First-principles data

Compound  Symmetry  Method  Isotropically averaged electron mobility μe at room temperature [cm2/V·s]  Electron mobility (⊥ c, 300 K) [cm2/V·s]  Mobility of electrons parallel to the c axis at room temperature [cm2/V·s]  p-type carrier mobility at room temperature (orientational average) [cm2/V·s]  μh (⊥ c, 300 K) [cm2/V·s]  Hole mobility along the c axis at room temperature [cm2/V·s]
trigonal SrGaSiH  P3m1, trigonal  PBEsol on HSE06 bands + spin-orbit coupling  254.7  328.7  106.6  255.9  279.0  209.7